According to an estimate of Ce³⁺'s light (r2SCAN+U ΔSCF and a learned potential's force constants), Gd2O2(CO3) (gadolinium dioxycarbonate) (Cmcm, orthorhombic) has an estimated Stokes shift of Ce³⁺ of 0.34 eV and an estimated width of each of Ce³⁺'s two emission bands at 300 K of 252 meV.
According to an estimate of Ce³⁺'s light (r2SCAN+U ΔSCF and a learned potential's force constants), Ba(N3)Cl (P21/m) has an estimated Stokes shift of Ce³⁺ of 0.37 eV and an estimated width of each of Ce³⁺'s two emission bands at 300 K of 239 meV.